With DFT (r2SCAN), we obtain for NaAuGe [Imm2] an absorption of a small sphere in water (400 to 700 nm) of 15 μm²/μm³ and an absorption of a small sphere in water (700 to 1350 nm) of 7.5 μm²/μm³.

With DFT (r2SCAN), we obtain for intermetallic Ru2NbAl [P4/mmm, tetragonal] an absorption of a small sphere in water (400 to 700 nm) of 7.4 μm²/μm³ and an absorption of a small sphere in water (700 to 1350 nm) of 2.6 μm²/μm³.

Calculations on In8SbAs7 [F-43m, cubic] with r2SCAN+rVV10 yield an absorption of a small sphere in water (400 to 700 nm) of 8.3 μm²/μm³ and an absorption of a small sphere in water (700 to 1350 nm) of 1.4 μm²/μm³.

With DFT (r2SCAN), we obtain for intermetallic Pd2SnBi [Pbcm, orthorhombic] an absorption of a small sphere in water (400 to 700 nm) of 20 μm²/μm³ and an absorption of a small sphere in water (700 to 1350 nm) of 3.0 μm²/μm³.

Calculations on lutetium iron silicide (LuFe2Si2) [I4/mmm, tetragonal] with DFT (r2SCAN) yield an absorption of a small sphere in water (400 to 700 nm) of 18 μm²/μm³ and an absorption of a small sphere in water (700 to 1350 nm) of 6.4 μm²/μm³.

Calculations on platinum rhodium selenide (PtRh3Se8) [C2/m, monoclinic] with r2SCAN+rVV10 yield an absorption of a small sphere in water (400 to 700 nm) of 14 μm²/μm³ and an absorption of a small sphere in water (700 to 1350 nm) of 6.9 μm²/μm³.

With DFT (r2SCAN), we obtain for intermetallic TaNi5Cu2 [I4/mmm, tetragonal] an absorption of a small sphere in water (400 to 700 nm) of 12 μm²/μm³ and an absorption of a small sphere in water (700 to 1350 nm) of 3.2 μm²/μm³.

Calculations on intermetallic CaAuGa [P-6m2, hexagonal] with DFT (r2SCAN) yield an absorption of a small sphere in water (400 to 700 nm) of 27 μm²/μm³ and an absorption of a small sphere in water (700 to 1350 nm) of 5.0 μm²/μm³.